Task: estimate the r2SCAN+rVV10 with HSE06 band edges result for silver-site strontium (Sr_{Ag}) in monoclinic AgZnInTe3 in Cm, No. 8 (at the defect's most favorable μ limit).
Answer: formation energy with Fermi level in mid gap 1.74 eV

Q: What does r2SCAN with HSE06 band edges give for a chromium self-interstitial (Cr_{i}) in monoclinic RbBiCr4O14 in P2_1/c, No. 14 (equilibrated with the crystal's decomposition phases) (remark: further charges may be stable)?
A: The formation energy with Fermi level in mid gap is 2.67 eV.

Task: estimate the r2SCAN+rVV10 with HSE06 band edges result for sulfur-site arsenic (As_{S}) in rhombohedral PtS2 (platinum(IV) sulfide) in R-3m, No. 166 (at the defect's most favorable μ limit).
Answer: formation energy with Fermi level in mid gap 1.15 eV

Task: estimate the r2SCAN+rVV10 with HSE06 band edges result for a selenium-site vacancy (V_{Se}) in monoclinic Sb4As2Se3 in C2/m, No. 12 (4i site at (0.19, 0, 0.81), under the growth conditions most favorable for the defect) (remark: further charges may be stable).
Answer: formation energy with Fermi level in mid gap 0.78 eV

Task: estimate the r2SCAN+rVV10 with HSE06 band edges result for a zinc-site vacancy (V_{Zn}) in monoclinic ZnAs2O4 (zinc metaarsenite) in P2_1/c, No. 14 (at the defect's most favorable μ limit).
Answer: formation energy with Fermi level in mid gap 2.15 eV

Q: What does r2SCAN+rVV10 with HSE06 band edges give for a tellurium-site vacancy (V_{Te}) in monoclinic Cu2HgSnTe2Se2 in C2, No. 5 (at the defect's most favorable μ limit) (remark: further charges may be stable)?
A: The formation energy with Fermi level in mid gap is 1.27 eV.

Task: estimate the r2SCAN+rVV10 with HSE06 band edges result for cadmium-site indium (In_{Cd}) in monoclinic ordered Mg0.5Cd0.5Te0.75Se0.25 in C2, No. 5 (at the defect's most favorable μ limit) (remark: further charges may be stable).
Answer: formation energy with Fermi level in mid gap 0.08 eV

Task: estimate the r2SCAN with HSE06 band edges result for Fe on Al's site in Al17O21N3 in P1 (site 1a at 0.0 1.0 0.51, in the growth that favours it most).
Answer: formation energy with Fermi level in mid gap 2.20 eV

Q: What does r2SCAN with HSE06 band edges give for a barium-site vacancy (V_{Ba}) in triclinic Ba4La3F17 in P1, No. 1 (under growth conditions most conducive to the defect, on the 1a site at (0.04, 0.63, 0.79)) (remark: further charges may be stable)?
A: The formation energy with Fermi level in mid gap is -2.86 eV.

Task: estimate the r2SCAN with HSE06 band edges result for a calcium-site vacancy (V_{Ca}) in cubic Ca2NF (calcium nitride fluoride) in Fd-3m, No. 227 (at the defect's most favorable μ limit).
Answer: formation energy with Fermi level in mid gap 3.02 eV

Q: What does r2SCAN with HSE06 band edges give for a fluorine-site vacancy (V_{F}) in orthorhombic Ba2BN2F in Pnma, No. 62 (at the defect's most favorable μ limit)?
A: The formation energy with Fermi level in mid gap is -0.09 eV.

Task: estimate the r2SCAN+rVV10 with HSE06 band edges result for S vacancy in MgPSeS2 in C2/m (in the growth that favours it most).
Answer: formation energy with Fermi level in mid gap 0.98 eV

Task: estimate the r2SCAN with HSE06 band edges result for barium-site thulium (Tm_{Ba}) in monoclinic Ba3As2P4O16 in C2/c, No. 15 (4e position (0, 0.03, 0.25), grown under conditions most conducive to this defect).
Answer: formation energy with Fermi level in mid gap 1.21 eV

Q: What does r2SCAN with HSE06 band edges give for Mo on Dy's site in DyMoO4Cl in C2/m (in the growth that favours it most)?
A: The formation energy with Fermi level in mid gap is 1.44 eV.

Task: estimate the r2SCAN+rVV10 with HSE06 band edges result for beryllium-site aluminum (Al_{Be}) in tetragonal Be(H2PO2)2 (beryllium phosphinate) in P4_12_12, No. 92 (equilibrated with the crystal's decomposition phases).
Answer: formation energy with Fermi level in mid gap 1.56 eV

Task: estimate the r2SCAN+rVV10 with HSE06 band edges result for a cesium-site vacancy (V_{Cs}) in cubic Cs2GeCl6 (caesium hexachlorogermanate) in Fm-3m, No. 225 (at the defect's most favorable μ limit).
Answer: formation energy with Fermi level in mid gap 1.93 eV

Task: estimate the r2SCAN+rVV10 with HSE06 band edges result for potassium-site barium (Ba_{K}) in rhombohedral K4ZnAs2 in R-3m, No. 166 (Wyckoff 6c, x = 0, y = 0, z = 0.21, in the chemical potential limit that most favors the defect).
Answer: formation energy with Fermi level in mid gap -0.01 eV

Task: estimate the r2SCAN+rVV10 with HSE06 band edges result for a cadmium self-interstitial (Cd_{i}) in cubic ordered Hg0.125Cd0.875Te in F-43m, No. 216 (at the defect's most favorable μ limit) (remark: further charges may be stable).
Answer: formation energy with Fermi level in mid gap 1.18 eV

Q: What does r2SCAN with HSE06 band edges give for O vacancy in LaGeBO5 in P31 (site 3a at 0.01 0.06 0.11, in the growth that favours it most) (remark: further charges may be stable)?
A: The formation energy with Fermi level in mid gap is 1.48 eV.

Task: estimate the r2SCAN+rVV10 with HSE06 band edges result for sulfur-site nitrogen (N_{S}) in tetragonal Ga2TeS4 in I4/m, No. 87 (at the defect's most favorable μ limit) (remark: further charges may be stable).
Answer: formation energy with Fermi level in mid gap 2.53 eV

Task: estimate the r2SCAN with HSE06 band edges result for Al on Zn's site in Zn2Ti3O8 in P4332 (in the growth that favours it most) (remark: further charges may be stable).
Answer: formation energy with Fermi level in mid gap -0.99 eV

Q: What does r2SCAN+rVV10 with HSE06 band edges give for cadmium-site indium (In_{Cd}) in cubic ordered Hg0.25Cd0.75Te in P-43m, No. 215 (at the defect's most favorable μ limit)?
A: The formation energy with Fermi level in mid gap is -0.02 eV.

Q: What does r2SCAN+rVV10 with HSE06 band edges give for a lithium-site vacancy (V_{Li}) in trigonal LiCaYBr6 in P-31c, No. 163 (at the defect's most favorable μ limit) (remark: further charges may be stable)?
A: The formation energy with Fermi level in mid gap is 0.27 eV.

Task: estimate the r2SCAN with HSE06 band edges result for magnesium-site dysprosium (Dy_{Mg}) in monoclinic Mg2HfO4 in C2/m, No. 12 (at the defect's most favorable μ limit) (remark: further charges may be stable).
Answer: formation energy with Fermi level in mid gap -0.40 eV